Computed values

Al0.65Hf0.35O1.68 glass by r2SCAN+rVV10 (remark: a learned potential made the glass) → harmonic specific heat at 100 K 0.146 J/g·K, harmonic specific heat at 150 K 0.237 J/g·K, harmonic specific heat at 200 K 0.316 J/g·K, harmonic specific heat at 250 K 0.380 J/g·K, harmonic specific heat at 300 K 0.429 J/g·K, harmonic specific heat at 400 K 0.494 J/g·K
Zr0.36Al0.26Nb0.23Y0.15O1.91 glass by r2SCAN+rVV10 (remark: a learned potential made the glass) → harmonic specific heat at 500 K 0.608 J/g·K, harmonic specific heat at 600 K 0.630 J/g·K